1. RbMo2NiO7 [P2/c]: PBE+U cell volume V 314.2 Å³, number of atoms in the cell 22
2. Th3BSe2 [C2/m]: r2SCAN+rVV10 cell volume V (Z = 4) 601.9 Å³
3. PtGeSeTe [R3m]: MACE-MPA-0 (machine-learned potential) cell volume V (hexagonal axes, Z = 3) 268.2 Å³
4. PbCrO(BO3) [Pnma]: r2SCAN+U cell volume V (Z = 4) 341.9 Å³, volume per atom 12.21 Å³
5. orthorhombic La2CuO4: MACE-MPA-0 (machine-learned potential) cell volume V (Z = 4) 391.2 Å³
6. MgZnO2 [P3m1]: DFT (PBEsol) cell volume V 114.3 Å³, number of formula units Z 3, volume per atom 9.528 Å³
7. KBaHgSb [P-43m]: DFT (PBEsol) cell volume V (16 atoms) 554.3 Å³
8. CsAgBr2 [R-3m]: TM cell volume V (hexagonal axes) 391.5 Å³, number of formula units Z 3
9. Pb2ReTcO6 [Fm-3m]: DFT (r2SCAN) cell volume V (Z = 4) 508.8 Å³, volume per atom 12.72 Å³
10. W2Mo5 [C2/m]: DFT (PBEsol) cell volume V (Z = 2) 215.6 Å³
11. CsCl-type NpTe: PBEsol+D3(BJ) cell volume V (Z = 1) 47.13 Å³, volume per atom 23.56 Å³
12. carobbiite (KF): revPBE cell volume V (8 atoms) 171.3 Å³, volume per atom 21.41 Å³
13. TaVS5 [P-1]: DFT (PBEsol) cell volume V 256.0 Å³, number of formula units Z 2
14. ScBr [R-3m]: r2SCAN+D4 cell volume V (hexagonal axes, Z = 6) 312.7 Å³
15. CaLuTaN3 [C2/m]: hybrid DFT (HSE06) cell volume V (Z = 4) 296.6 Å³
16. ordered ZnS0.5Te0.5 [P-4m2]: PW91 cell volume V (4 atoms) 100.4 Å³, volume per atom 25.09 Å³